Calculated properties

DFT (PBEsol) gives orthorhombic Al3Ga5PSb7 (space group Pmm2) a formation energy of -0.14 eV/atom.